Simulation summary

Crystal & Space group & Method & Result \\
\hline
TiMnLaSrO6 & P1, No. 1 & r2SCAN+U & n(Ti 3d) per atom summed over filled states 1.9; Ti 3d-band center vs. VBM (occupied states) -4.24 eV; n(O 2p) per atom summed over filled states 5.0; O 2p-band center vs. VBM (occupied states) -3.29 eV \\
Heusler MnPd2Ge & - & DFT-r2SCAN & n(Pd 4d) per atom summed over filled states 9.4; E_F-referenced center of mass of the occupied Pd 4d partial DOS -3.62 eV; n(Mn 3d) per atom summed over filled states 5.5; E_F-referenced center of mass of the occupied Mn 3d partial DOS -3.37 eV; n(Ge 4s) per atom summed over filled states 1.5; E_F-referenced center of mass of the occupied Ge 4s partial DOS -9.42 eV \\
intermetallic Pd3In & Pm-3m, No. 221 & DFT-r2SCAN & n(Pd 4d) per atom summed over filled states 9.3; E_F-referenced center of mass of the occupied Pd 4d partial DOS -2.47 eV; n(In 5s) per atom summed over filled states 1.1; E_F-referenced center of mass of the occupied In 5s partial DOS -5.99 eV; n(In 5p) per atom summed over filled states 1.9; E_F-referenced center of mass of the occupied In 5p partial DOS -3.61 eV \\
barium indium phosphide (Ba8In2P) & C2/m, No. 12 & DFT-r2SCAN & n(P 3p) per atom summed over filled states 5.0; E_F-referenced center of mass of the occupied P 3p partial DOS -2.21 eV \\
K2Fe3(P2O7)2·2H2O & P21/c, No. 14 & r2SCAN+U & n(K 3p) per atom summed over filled states 6.0; K 3p-band center vs. VBM (occupied states) -13.29 eV; n(Fe 3d) per atom summed over filled states 6.2; Fe 3d-band center vs. VBM (occupied states) -3.38 eV; n(H 1s) per atom summed over filled states 0.4; H 1s-band center vs. VBM (occupied states) -8.76 eV \\
silver mercury bromide (AgHg2Br6) & C2/c, No. 15 & r2SCAN+rVV10 & n(Ag 4d) per atom summed over filled states 9.6; Ag 4d-band center vs. VBM (occupied states) -3.61 eV; n(Hg 5d) per atom summed over filled states 9.9; Hg 5d-band center vs. VBM (occupied states) -6.09 eV; n(Br 4p) per atom summed over filled states 5.4; Br 4p-band center vs. VBM (occupied states) -1.99 eV \\
C14H8Cl3N3O5Pb & P-1, No. 2 & r2SCAN+rVV10 & n(O 2p) per atom summed over filled states 4.6; O 2p-band center vs. VBM (occupied states) -3.14 eV; n(N 2p) per atom summed over filled states 3.0; N 2p-band center vs. VBM (occupied states) -4.94 eV; n(H 1s) per atom summed over filled states 0.7; H 1s-band center vs. VBM (occupied states) -5.78 eV \\
intermetallic Sc2PdGa2 & P4/mbm, No. 127 & DFT-r2SCAN & n(Ga 4p) per atom summed over filled states 2.5; E_F-referenced center of mass of the occupied Ga 4p partial DOS -2.38 eV \\
cesium actinium tantalum oxide (Cs3AcTa2O8) & P-3m1, No. 164 & DFT-r2SCAN & n(Ta 5d) per atom summed over filled states 2.6; Ta 5d-band center vs. VBM (occupied states) -2.31 eV; n(O 2p) per atom summed over filled states 4.9; O 2p-band center vs. VBM (occupied states) -1.32 eV \\
RuHF5 & C2/c, No. 15 & r2SCAN+rVV10 & n(Ru 4d) per atom summed over filled states 5.6; Ru 4d-band center vs. VBM (occupied states) -3.31 eV; n(H 1s) per atom summed over filled states 0.3; H 1s-band center vs. VBM (occupied states) -8.52 eV; n(F 2p) per atom summed over filled states 5.5; F 2p-band center vs. VBM (occupied states) -4.45 eV \\
intermetallic TiRhZnAl & F-43m, No. 216 & DFT-r2SCAN & n(Al 3p) per atom summed over filled states 2.8; E_F-referenced center of mass of the occupied Al 3p partial DOS -3.51 eV \\
intermetallic Cu3Au4Al2 & C2/m, No. 12 & DFT-r2SCAN & n(Cu 3d) per atom summed over filled states 9.8; E_F-referenced center of mass of the occupied Cu 3d partial DOS -2.94 eV; n(Au 5d) per atom summed over filled states 9.7; E_F-referenced center of mass of the occupied Au 5d partial DOS -5.50 eV; n(Al 3p) per atom summed over filled states 2.7; E_F-referenced center of mass of the occupied Al 3p partial DOS -4.43 eV \\
Y5BTe4 & I4, No. 79 & r2SCAN+rVV10 & n(Y 4d) per atom summed over filled states 2.1; E_F-referenced center of mass of the occupied Y 4d partial DOS -3.08 eV; n(B 2p) per atom summed over filled states 2.7; E_F-referenced center of mass of the occupied B 2p partial DOS -1.48 eV; n(Te 5s) per atom summed over filled states 1.6; E_F-referenced center of mass of the occupied Te 5s partial DOS -12.58 eV \\
C9H16N3O2P & P21, No. 4 & r2SCAN+rVV10 & n(O 2p) per atom summed over filled states 4.7; O 2p-band center vs. VBM (occupied states) -3.26 eV; n(N 2p) per atom summed over filled states 3.2; N 2p-band center vs. VBM (occupied states) -4.66 eV \\
Ga2AuMg3YGd2 & Amm2, No. 38 & DFT-r2SCAN & n(Au 5d) per atom summed over filled states 9.7; E_F-referenced center of mass of the occupied Au 5d partial DOS -5.01 eV; n(Ga 4s) per atom summed over filled states 1.3; E_F-referenced center of mass of the occupied Ga 4s partial DOS -6.06 eV; n(Ga 4p) per atom summed over filled states 2.9; E_F-referenced center of mass of the occupied Ga 4p partial DOS -1.46 eV \\
intermetallic La7Zn & Fm-3m, No. 225 & DFT-r2SCAN & n(La 5d) per atom summed over filled states 2.4; E_F-referenced center of mass of the occupied La 5d partial DOS -0.94 eV; n(La 4f) per atom summed over filled states 0.1; E_F-referenced center of mass of the occupied La 4f partial DOS -0.61 eV; n(Zn 3d) per atom summed over filled states 10; E_F-referenced center of mass of the occupied Zn 3d partial DOS -6.82 eV \\